Simulation summary

| Compound | Symmetry | System | Theory | Remark | Result |
|---|---|---|---|---|---|
| tetragonal La2MgRh4Ge3 | P-4m2 | - | r2SCAN meta-GGA | - | Bader volume averaged over La sites 21.1 Å^3; Bader volume averaged over Mg sites 6.0 Å^3; Bader volume averaged over Rh sites 21.9 Å^3; Bader volume averaged over Ge sites 17.6 Å^3 |
| SrY2O4 | Pnma | interstitial Y | r²SCAN with HSE06 band edges | further charges may be stable | (3+/2+) charge transition level above the VBM 4.48 eV; (3+/2+) charge transition level below the CBM 0.83 eV; (2+/0) charge transition level above the VBM 4.61 eV; (2+/0) charge transition level below the CBM 0.70 eV |